* Ag2Mo2O7 [P-1], O vacancy, site 2i at 0.17 0.05 0.67: r2SCAN with HSE06 band edges (remark: further charges may be stable) transition level above valence band (+2/+1) 1.83 eV, transition level below conduction band (+2/+1) 1.25 eV
* RhZnF6 [R-3]: r2SCAN magnetisation 0.12 T
* Ni5Fe2Cr [I4/mmm]: r2SCAN elastic constant (C11) 336 GPa, elastic constant (C12) 79.4 GPa, elastic constant (C13) 153 GPa, elastic constant (C33) 293 GPa, elastic constant (C44) 138 GPa, elastic constant (C66) 59.3 GPa
* B2 TlBr: HSEsol energy of formation -0.86 eV/atom; vs observed: formation enthalpy -41.4 kcal/mol (single crystal, 298 K)
* LiPuO6P [P-1]: r2SCAN hole mass (at 2° from [1−1−1]) 3.2 m_e
* Al2Ti3 [R-3m]: HSE06 (remark: doubtful) net moment 0.31 μB/atom
* CoZrSi3 [Cmmm]: r2SCAN plasma frequency 3.57 eV, rms Fermi velocity 4.92 ×10⁵ m/s, resistivity times mean free path 20.3 ×10⁻¹⁶ Ω m², lowest plasma frequency 2.23 eV, highest plasma frequency 4.22 eV, resistivity times mean free path along best axis 14.5 ×10⁻¹⁶ Ω m²
* RhCr4CuSe8 [F-43m]: HSE06 computed gap of one spin 0.76 eV
* Ni4BaP2 [R-3m]: r2SCAN bulk modulus 121 GPa
* ZnGaInO4 [P2/m], N_O-Al_Ga, atomically ordered alloy: HSE06 (remark: Al_Ga–N_O(+4) has rearranged away from the named sites; Al_Ga–N_O(+4) may not be converged) metastable transition level above valence band (+4/+3) 1.46 eV, metastable transition level below conduction band (+4/+3) 1.52 eV
* BaMg2B2O6 [P-1]: r2SCAN mean Bader charge (Ba) 1.66 e, mean Bader charge (Mg) 1.75 e, mean Bader charge (B) 2.41 e, mean Bader charge (O) -1.66 e
* Ga2IrCo [Fm-3m]: r2SCAN mean Bader basin volume (Co) 11.4 Å³, mean Bader basin volume (Ir) 19.4 Å³, mean Bader basin volume (Ga) 10.7 Å³